{"compound": "BaBi3O4SeI", "space_group": "Pmn21", "system": "(010) surface", "method": "r²SCAN", "surface energy [J/m²]": 0.3}
{"compound": "CuAu-ordered GaAs0.5P0.5", "method": "r²SCAN", "Frohlich binding (hole) [meV]": 7, "Frohlich binding (electron) [meV]": 7}